{"formula": "NiSiTe", "sg": "Pca21", "xc": "r2SCAN + SOC", "remark": "The undoped crystal's own electrons and holes change the coefficient by 10 μV/K or more up to 10²¹ per cm³ at 300 K, up to 10²¹ at 600 K and up to 10²¹ at 900 K, and the second set's often at heavier doping and lower temperature too. Those values hang on the overlap, and on giving electrons and holes the same relaxation time. r2SCAN can close a real gap. HSE06 gives these bands no gap", "undoped carriers of each sign (300 K) [per cm³]": 3e+20, "undoped carriers of each sign (600 K) [per cm³]": 3.7e+20, "undoped carriers of each sign (900 K) [per cm³]": 4.8e+20}
{"formula": "GaInCu2S4", "sg": "I-4", "xc": "HSE06 + SOC", "undoped carriers of each sign (900 K) [per cm³]": 1.5e+15}